Simulation summary

Within r2SCAN meta-GGA, CaSeO3 (space group P21/c) is found to have a bulk modulus of 62 GPa.
vanadium molybdenum sulfide (V<sub>3</sub>MoS<sub>8</sub>) (space group Cm) was studied in r²SCAN+rVV10, where its bulk modulus equals 53 GPa.
SrNi4Zn8 (space group I4/mmm) was studied in r2SCAN meta-GGA, where its bulk modulus equals 107 GPa.
Within r2SCAN meta-GGA, SnHf<sub>4</sub>C<sub>2</sub>Te (space group P-6m2) is found to have a bulk modulus of 147 GPa.